DFT results

| crystal | space group | method | largest on-site spin moment [μ_B] |
|---|---|---|---|
| NiPtCl6 | R-3 | GGA-PBEsol | 1.302 |